{"formula": "MgV2Ru3", "sg": "P4/mmm", "xc": "DFT (r2SCAN)", "real relative permittivity (n² − k²) at 633 nm": 13, "imaginary part of the dielectric constant at a wavelength of 633 nm": 53}